Computed values

We ran r2SCAN on CeRu4P12 (space group Im-3) and found that its vibrational entropy (50 K) is 15 J/(mol K), its vibrational entropy (100 K) is 71 J/(mol K), its vibrational entropy (200 K) is 223 J/(mol K), its vibrational entropy (298 K) is 354 J/(mol K), its vibrational entropy (600 K) is 622 J/(mol K) and its vibrational entropy (1000 K) is 833 J/(mol K).
We ran r2SCAN on BaCa₂Ti₂H₁₄ (space group I4/mmm) and found that its vibrational entropy (50 K) is 13 J/(mol K), its vibrational entropy (100 K) is 51 J/(mol K), its vibrational entropy (200 K) is 122 J/(mol K), its vibrational entropy (298 K) is 182 J/(mol K), its vibrational entropy (600 K) is 367 J/(mol K) and its vibrational entropy (1000 K) is 560 J/(mol K).
When monoclinic YO(OH) is calculated with r2SCAN, the vibrational entropy (50 K) is 2.8 J/(mol K), the vibrational entropy (100 K) is 13.6 J/(mol K), the vibrational entropy (200 K) is 42.0 J/(mol K), the vibrational entropy (298 K) is 67.6 J/(mol K), the vibrational entropy (600 K) is 122.4 J/(mol K) and the vibrational entropy (1000 K) is 167.2 J/(mol K).
We ran r2SCAN on Tm₂S₃ (space group R-3c) and found that its vibrational entropy (50 K) is 20.0 J/(mol K), its vibrational entropy (100 K) is 57.0 J/(mol K), its vibrational entropy (200 K) is 120.5 J/(mol K), its vibrational entropy (298 K) is 165.0 J/(mol K), its vibrational entropy (600 K) is 248.5 J/(mol K) and its vibrational entropy (1000 K) is 311.5 J/(mol K).
When Mg₃Hf₂ZrN₆ (space group C2/m) is calculated with r2SCAN, the vibrational entropy (50 K) is 10 J/(mol K), the vibrational entropy (100 K) is 44 J/(mol K), the vibrational entropy (200 K) is 131 J/(mol K), the vibrational entropy (298 K) is 212 J/(mol K), the vibrational entropy (600 K) is 391 J/(mol K) and the vibrational entropy (1000 K) is 538 J/(mol K).
When YZrO3 (space group C2) is calculated with r2SCAN, the vibrational entropy (50 K) is 4.5 J/(mol K), the vibrational entropy (100 K) is 21.5 J/(mol K), the vibrational entropy (200 K) is 63.0 J/(mol K), the vibrational entropy (298 K) is 99.5 J/(mol K), the vibrational entropy (600 K) is 176.5 J/(mol K) and the vibrational entropy (1000 K) is 238.0 J/(mol K).
When Sb₂Te₃ (space group P-3m1) is calculated with r²SCAN+rVV10, the vibrational entropy (50 K) is 47.0 J/(mol K), the vibrational entropy (100 K) is 111.5 J/(mol K), the vibrational entropy (200 K) is 191.0 J/(mol K), the vibrational entropy (298 K) is 239.5 J/(mol K), the vibrational entropy (600 K) is 326.0 J/(mol K) and the vibrational entropy (1000 K) is 389.5 J/(mol K). In experiments on Sb2Te3 (R-3m), the standard entropy is 234 J/(mol K) (298 K).
We ran r²SCAN+rVV10 on LiHgPO₄ (space group P-42₁m) and found that its vibrational entropy (50 K) is 16.8 J/(mol K), its vibrational entropy (100 K) is 45.5 J/(mol K), its vibrational entropy (200 K) is 96.6 J/(mol K), its vibrational entropy (298 K) is 139.3 J/(mol K), its vibrational entropy (600 K) is 235.9 J/(mol K) and its vibrational entropy (1000 K) is 317.8 J/(mol K).
We ran r²SCAN+rVV10 on Cs₂SeBr₄ (space group I4/mmm) and found that its vibrational entropy (50 K) is 91.0 J/(mol K), its vibrational entropy (100 K) is 183.4 J/(mol K), its vibrational entropy (200 K) is 295.4 J/(mol K), its vibrational entropy (298 K) is 363.3 J/(mol K), its vibrational entropy (600 K) is 484.4 J/(mol K) and its vibrational entropy (1000 K) is 573.3 J/(mol K).
We ran r2SCAN on Hf₂FePtSb₂ (space group I-42d) and found that its vibrational entropy (50 K) is 19.2 J/(mol K), its vibrational entropy (100 K) is 69.6 J/(mol K), its vibrational entropy (200 K) is 151.8 J/(mol K), its vibrational entropy (298 K) is 207.0 J/(mol K), its vibrational entropy (600 K) is 309.0 J/(mol K) and its vibrational entropy (1000 K) is 384.6 J/(mol K).
We ran r²SCAN+U on Na₂CoCl₄ (space group Pnma) and found that its vibrational entropy (50 K) is 35.7 J/(mol K), its vibrational entropy (100 K) is 98.0 J/(mol K), its vibrational entropy (200 K) is 193.9 J/(mol K), its vibrational entropy (298 K) is 257.6 J/(mol K), its vibrational entropy (600 K) is 375.9 J/(mol K) and its vibrational entropy (1000 K) is 464.1 J/(mol K).
We ran r²SCAN+rVV10 on Y₃In₃TiTe₈ (space group R-3m) and found that its vibrational entropy (50 K) is 130 J/(mol K), its vibrational entropy (100 K) is 312 J/(mol K), its vibrational entropy (200 K) is 544 J/(mol K), its vibrational entropy (298 K) is 690 J/(mol K), its vibrational entropy (600 K) is 948 J/(mol K) and its vibrational entropy (1000 K) is 1138 J/(mol K).